Simulation summary

yttrium palladium arsenide (YPd5As) in P4/mmm; r²SCAN; interband ε2 (0.5 eV) 16; interband ε2 (0.75 eV) 17; interband ε2 (1 eV) 21; interband ε2 (1.25 eV) 31; interband ε2 (1.5 eV) 38; interband ε2 (2 eV) 29
titanium cobalt rhodium germanide (TiCoRhGe) in F-43m; r²SCAN; elastic constant (C11) 250 GPa; elastic constant (C12) 176 GPa; elastic constant (C44) 109 GPa
beryllium copper telluride (BeCu3Te4) in P-43m; HSE03+SOC (remark: without LO-TO splitting); top optical phonon 463 cm-1
rubidium strontium antimonide (RbSrSb) in Pnma; r²SCAN+rVV10; electron density of states mass 0.22 m_e; effective density of conduction states at 300 K 2.7e+18 per cm³; distance to the next conduction band 0.26 eV; hole mass 4.2 m_e; hole density of states mass 6.1 m_e; effective density of valence states at 300 K 3.8e+20 per cm³